First-principles data

PET-OMAD-S (machine-learned potential) gives B1 yttrium arsenide a volume of the unit cell (Z = 4) of 190.0 Å³.
DFT (PBEsol) gives Co2SnZr2 (Cmmm, orthorhombic) a volume of the unit cell (Z = 2) of 170.1 Å³.
DFT (PBEsol) predicts that AlCu3Ni2 (P6/mmm, hexagonal) has a volume of the unit cell of 74.38 Å³, a number of atoms in the cell of 6 and a volume per atom of 12.40 Å³.
DFT (LDA) gives Au2HfSn (Fm-3m, cubic) a volume of the unit cell of 302.5 Å³, a number of formula units Z of 4 and a volume per atom of 18.90 Å³.
DFT (PBEsol) gives AlNi2Ti (Fm-3m, cubic) a volume of the unit cell of 197.8 Å³ and a number of atoms in the cell of 16.
DFT (r2SCAN) predicts that GaHfMg2 (P4/mmm, tetragonal) has a volume of the unit cell of 76.13 Å³, a number of atoms in the cell of 4 and a volume per atom of 19.03 Å³.
DFT (PBEsol) predicts that LaSe3Yb (Cmcm, orthorhombic) (remark: doubtful: two programs disagree under PBEsol) has a volume of the unit cell (Z = 4) of 517.4 Å³.
r2SCAN+rVV10 predicts that potassium manganate(VII) (Pnma, orthorhombic) has a volume of the unit cell (24 atoms) of 359.3 Å³.
revTPSS predicts that As5Ta3 (Pmmm, orthorhombic) has a volume of the unit cell of 133.3 Å³ and a number of atoms in the cell of 8.
hybrid DFT (HSE06) predicts that Bi2O6Sr (P-31m, trigonal) has a volume of the unit cell (9 atoms) of 143.9 Å³.
rev-vdW-DF2 predicts that HfS8TaV2 (P2/m, monoclinic) has a volume of the unit cell of 225.9 Å³ and a number of atoms in the cell of 12.
PET-OMAD-S (machine-learned potential) gives gray tin (tin) a volume of the unit cell of 278.3 Å³ and a number of atoms in the cell of 8.
PET-OMat-S+D3(BJ) (machine-learned potential) predicts that scandia (R-3c, rhombohedral) has a volume of the unit cell (hexagonal axes, 30 atoms) of 351.5 Å³.
DFT (PBEsol) predicts that HfSe6Ti2 (C2/m, monoclinic) has a volume of the unit cell of 412.4 Å³, a number of atoms in the cell of 18 and a volume per atom of 22.91 Å³.
DFT (r2SCAN) predicts that NiPdPt2Sn2 (Pm, monoclinic) has a volume of the unit cell (6 atoms) of 100.6 Å³.
SevenNet-l3i5+D3(BJ) (machine-learned potential) gives bismuth(III) telluride (R-3m, rhombohedral) a volume of the unit cell (hexagonal axes) of 503.3 Å³ and a number of formula units Z of 3.
PET-OMat-S (machine-learned potential) gives Cr4NbTa (I-4m2, tetragonal) a volume of the unit cell of 167.0 Å³, a number of formula units Z of 2 and a volume per atom of 13.92 Å³.
DFT (r2SCAN) gives Br4LiNi (I-4, tetragonal) (remark: not the ground state) a volume of the unit cell (12 atoms) of 366.3 Å³ and a volume per atom of 30.53 Å³.
hybrid DFT (HSE06) predicts that Au3Pd3V2 (Fmmm, orthorhombic) has a volume of the unit cell (32 atoms) of 518.7 Å³ and a volume per atom of 16.21 Å³.
DFT (PBE) predicts that UPd3Be2 (P6/mmm) has a volume of the unit cell of 89.88 Å³, a number of formula units Z of 1 and a volume per atom of 14.98 Å³.
DFT (PBEsol) predicts that Al2NbO8Ta (P2, monoclinic) has a volume of the unit cell of 120.5 Å³ and a number of atoms in the cell of 12.
hybrid DFT (HSE06) gives LiGe2N3 (Cmc21) a volume of the unit cell of 264.7 Å³ and a number of atoms in the cell of 24.
hybrid DFT (HSE06) gives BiBrClO4SbSr2 (Pm, monoclinic) a volume of the unit cell (Z = 1) of 223.9 Å³ and a volume per atom of 22.39 Å³.
DFT (r2SCAN) predicts that O7Pr2Sc2Sr (I4/mmm, tetragonal) has a volume of the unit cell of 337.2 Å³, a number of formula units Z of 2 and a volume per atom of 14.05 Å³.